Simulation summary

At the DFT (LDA) level, AlGaZnS4 [I-4] shows a theoretical direct gap Eg,dir of 2.879 eV.